Simulation summary

crystal  space group  method  result
Lu$_{2}$Sc$_{4}$TaO$_{12}$ (lutetium scandium tantalum oxide)  P1  MACE-MPA-0 (machine-learned potential)  unit cell volume 231.6 Å³; number of atoms in the cell 19; volume per atom 12.19 Å³
Ce-Mg-Hg compound CeMgHg$_{2}$  Fm$\bar{3}$m  r²SCAN  unit cell volume (Z = 4) 395.8 Å³
In$_{2}$O$_{3}$ (indium oxide)  P6$_{3}$/mmc  r²SCAN  unit cell volume (Z = 2) 134.2 Å³
In$_{3}$TiSn$_{2}$O$_{6}$ (indium titanium tin oxide)  C2/m  GGA-PBEsol  unit cell volume (24 atoms) 363.1 Å³; volume per atom 15.13 Å³
AlGa$_{2}$NP$_{2}$  Cm  vdW-DF  unit cell volume (12 atoms) 218.5 Å³
KBaPt$_{3}$Sb$_{3}$ (potassium barium platinum antimonide)  P$\bar{6}$  r²SCAN+rVV10  unit cell volume (8 atoms) 254.3 Å³
LaCu3P2  C2/m  r²SCAN  unit cell volume (24 atoms) 394.1 Å³
CN$_{3}$Ta$_{2}$W$_{2}$  Imm2  GGA-PBEsol  unit cell volume (16 atoms) 167.1 Å³